{"compound": "tetragonal ordered Cd0.8Mg0.2S", "space_group": "I-4m2", "method": "PET-MAD-S 1.6+D3(BJ) (machine-learned potential)", "formation energy [eV/atom]": -1.03}
{"compound": "cubic BeO2", "space_group": "Pa-3", "method": "PBEsol", "bulk modulus [GPa]": 214}
{"compound": "orthorhombic ZrGd2O5", "space_group": "Cmcm", "method": "PBEsol, at the ground state's structure", "estimated depth of Ce³⁺'s 5d level below the conduction band [eV]": -0.08}
{"compound": "orthorhombic Hg4AsI5", "space_group": "Cmce", "method": "r²SCAN+rVV10", "formation energy [eV/atom]": -0.29}
{"compound": "anatase (TiO2)", "system": "Y–Y complex (Y_{Ti}–Y_{Ti})", "method": "r2SCAN", "transition level above valence band (0/-1) [eV]": 0.19, "transition level above valence band (-1/-2) [eV]": 0.41}
{"compound": "BaAl2Te4", "space_group": "P4/nbm", "system": "Te on Al's site, site 2d at 0.75 0.25 0.5", "method": "r²SCAN+rVV10 with HSE06 band edges", "zero phonon line (hole capture at charge 0) [eV]": 1.13, "relaxation energy (hole capture at charge 0) [eV]": 0.49, "mean phonon energy (hole capture at charge 0) [meV]": 14, "lower bound on the Huang Rhys factor (hole capture at charge 0)": 35.5, "classical barrier to nonradiative capture (hole capture at charge 0) [eV]": 0.21, "emission peak if radiative (hole capture at charge 0) [eV]": 0.64}
{"compound": "NiGe(BO3)2", "space_group": "R-3", "method": "r²SCAN+U", "density [g/cm³]": 4.82, "energy above competing phases [meV/atom]": -12}
{"compound": "monoclinic Zn4Pd2Sr3", "space_group": "C2/m", "method": "r2SCAN", "elastic constant (C44) [GPa]": 18.6, "elastic constant (C55) [GPa]": 17.5, "elastic constant (C66) [GPa]": 18.5, "elastic constant (C15) [GPa]": -7.5, "elastic constant (C25) [GPa]": -9.1, "elastic constant (C35) [GPa]": -7.8}
{"compound": "tetragonal PdB2O4", "space_group": "I-42d", "method": "r2SCAN", "remark": "signs depend on the cell's orientation", "ions' part of the Pockels coefficient (r41) [pm/V]": 0.00, "ions' part of the Pockels coefficient (r63) [pm/V]": -0.08}
{"compound": "hexagonal InRhY", "space_group": "P-62m", "method": "r2SCAN", "absorption of a small sphere in water (400 to 700 nm) [μm²/μm³]": 16, "absorption of a small sphere in water (700 to 1350 nm) [μm²/μm³]": 6.5}
{"compound": "tetragonal NbSiAs", "space_group": "P4/nmm", "method": "r2SCAN", "interband ε2 (0.5 eV)": 36, "interband ε2 (0.75 eV)": 24, "interband ε2 (1 eV)": 18, "interband ε2 (1.25 eV)": 15, "interband ε2 (1.5 eV)": 13, "interband ε2 (2 eV)": 17}
{"compound": "rhombohedral Sn2GaCoSb3", "space_group": "R-3m", "method": "r²SCAN+rVV10", "density [g/cm³]": 6.37, "energy above competing phases [meV/atom]": 196, "cohesive energy [eV/atom]": 3.26, "states at Fermi level [per eV per atom]": 0.17}
{"compound": "orthorhombic Dy2EuS4", "space_group": "Pnma", "method": "r2SCAN", "largest spin moment within a sphere without the 4f moments of Dy [μB]": 6.84, "best other order less best altermagnet [meV per magnetic atom]": -0.4}
{"compound": "cubic PtNi3Rh4Ge4", "space_group": "P-43m", "system": "pressure: 9 GPa", "method": "PET-OMAD-S (machine-learned potential)", "volume [Å³/atom]": 13.9}
{"compound": "hexagonal AlZnTi4N2", "space_group": "P-6m2", "method": "r2SCAN", "calculated band gap [eV]": 0.00}
{"compound": "amorphous Sn58Zn23In19 oxide", "method": "r²SCAN+rVV10", "remark": "a learned potential made the glass", "harmonic heat capacity (500 K) [J/(g K)]": 0.453, "harmonic heat capacity (600 K) [J/(g K)]": 0.467}
{"compound": "Al0.9375Ga0.0625As/Si0.03125Ge0.96875 on GaAs(110)", "method": "HSE06 + SOC", "hole barrier from the first layer into the second [eV]": -1.195, "calculated first layer's gap [eV]": 1.964, "calculated second layer's gap [eV]": 0.720}
{"compound": "NiTe2/SnSe2 monolayer junction", "method": "r²SCAN+rVV10 with HSE06 band edges", "remark": "this method failed a lab check: a barrier's change between two contacts, against spectra", "electron barrier [eV]": 0.142, "hole barrier [eV]": 1.29}
{"compound": "Fe3Rh4Zn", "space_group": "Pmmm", "method": "r2SCAN", "interband ε2 (3 eV)": 21, "interband ε2 (5 eV)": 6.1}
{"compound": "Sr7CaPt2O12", "space_group": "R32", "method": "HSE06", "electronic permittivity": 4.00, "refractive index": 2.00, "birefringence": 0.060, "reflectance below the gap": 0.111, "electronic polarisability [Å³ per formula unit]": 38.3}
{"compound": "Co3B", "space_group": "Pnma", "method": "r2SCAN", "mean Bader charge (Co) [e]": 0.15, "mean Bader charge (B) [e]": -0.45}
{"compound": "orthorhombic ZnGeAsP", "space_group": "I212121", "system": "for T = 300 K", "method": "r2SCAN", "frequency below which heat is carried in 100 nm grains (50%) [cm-1]": 70, "frequency below which heat is carried in 100 nm grains (90%) [cm-1]": 151}
{"compound": "monoclinic ZnY6Te3Se2", "space_group": "C2/m", "method": "r²SCAN+rVV10", "mean Bader charge (Y) [e]": 1.66, "mean Bader charge (Zn) [e]": -2.32, "mean Bader charge (Te) [e]": -1.48, "mean Bader charge (Se) [e]": -1.61}
{"compound": "tetragonal ScCaP", "space_group": "P4/nmm", "method": "HSE06", "remark": "doubtful: it includes the strain energy of another functional's geometry", "formation energy [eV/atom]": -1.01}
{"compound": "monoclinic Tl4SiS4", "space_group": "Cc", "system": "substitutional N on the S site (N_{S}), 4a site (0.47, 0.06, 0.62), most favorable growth conditions for the defect", "method": "r²SCAN+rVV10 with HSE06 band edges", "remark": "further charges may be stable", "formation energy with Fermi level at valence band top (charge +1) [eV]": 2.63, "formation energy with Fermi level at valence band top (charge -1) [eV]": 3.62, "formation energy with Fermi level at valence band top (charge -2) [eV]": 6.15, "formation energy with Fermi level at valence band top (charge -3) [eV]": 8.54}
{"compound": "tetragonal Mg2Tm5S8", "space_group": "I4/mmm", "method": "r2SCAN", "least plasma energy over polarisations [eV]": 4.05, "ratio of the second-greatest to the greatest of the three principal plasma energies": 1, "share of sunlight that a flat surface absorbs [%]": 50, "transmittance of daylight through a film 200 nm thick [%]": 17, "plasmonic quality −ε1/ε2 at 555 nm": 0.00, "reflectance at 555 nm [%]": 5}
{"compound": "orthorhombic CdAg2SiS4", "space_group": "Pna21", "method": "r2SCAN", "shear modulus [GPa]": 16, "Young's modulus [GPa]": 44}
{"compound": "monoclinic Y4GePSe2", "space_group": "P2/m", "method": "r2SCAN", "permittivity at 633 nm (ε1)": 5.9, "permittivity at 633 nm (ε2)": 8.0}
{"compound": "monoclinic VTaO4", "space_group": "P2/c", "system": "(111) surface plane, O-terminated, with O and O beneath", "method": "r²SCAN+U", "calculated gap at face [eV]": 1.33}
{"compound": "HfB12", "space_group": "Fm-3m", "method": "r2SCAN", "phonon energy below which half of the resistivity at 77 K lies [meV]": 5.8}
{"compound": "Cu2Cr3TiSe8", "space_group": "R-3m", "method": "r2SCAN", "log moment slope with log volume": 0.54, "hydrostatic bulk modulus [GPa]": 79.9}
{"compound": "cubic Ga6RuLa2", "space_group": "Fm-3m", "method": "r2SCAN", "formation energy [eV/atom]": -0.65}